Simulation summary

Task: estimate the r²SCAN result for Y4ZnSb (F-43m).
Answer: average Y Bader charge 1.16 e, average Zn Bader charge -2.20 e and average Sb Bader charge -2.06 e

Task: estimate the r2SCAN+rVV10 result for Tl3YI6 (C2).
Answer: average Tl Bader charge 0.59 e, average Y Bader charge 1.97 e and average I Bader charge -0.63 e

Q: What does r²SCAN give for CaNb4O8 (Cm)?
A: The average Ca Bader charge is 1.61 e, the average Nb Bader charge is 2.13 e and the average O Bader charge is -1.26 e.

Task: estimate the r2SCAN+rVV10 result for Na4Y3InSe8 (R-3m).
Answer: average Na Bader charge 0.86 e, average Y Bader charge 1.97 e, average In Bader charge 1.28 e and average Se Bader charge -1.33 e

Task: estimate the r2SCAN+rVV10 result for LiAg2IBr6 (P1).
Answer: average Li Bader charge 0.91 e, average Ag Bader charge 0.54 e, average I Bader charge 0.74 e and average Br Bader charge -0.45 e

Q: What does r²SCAN give for CaMg6In6 (Immm)?
A: The average Ca Bader charge is 1.38 e, the average Mg Bader charge is 1.41 e and the average In Bader charge is -1.64 e.

Q: What does r²SCAN give for Y2RhPd (Fm-3m)?
A: The average Y Bader charge is 1.63 e, the average Rh Bader charge is -1.77 e and the average Pd Bader charge is -1.49 e.

Task: estimate the r²SCAN result for V2Pd9Sn (P4/mmm).
Answer: average V Bader charge 1.28 e, average Pd Bader charge -0.38 e and average Sn Bader charge 0.86 e

Q: What does r2SCAN+U give for Cr4OF11 (P-1)?
A: The average Cr Bader charge is 2.12 e, the average O Bader charge is -0.81 e and the average F Bader charge is -0.70 e.

Q: What does r²SCAN give for Y6P3TeSe2 (C2/m)?
A: The average Y Bader charge is 1.78 e, the average P Bader charge is -2.08 e, the average Te Bader charge is -1.42 e and the average Se Bader charge is -1.50 e.

Task: estimate the r²SCAN result for SrAlGeF (P4/nmm).
Answer: average Sr Bader charge 1.60 e, average Al Bader charge 1.72 e, average Ge Bader charge -2.44 e and average F Bader charge -0.87 e

Task: estimate the r²SCAN result for CaAu3Ga2 (C2/m).
Answer: average Ca Bader charge 1.47 e, average Au Bader charge -0.78 e and average Ga Bader charge 0.43 e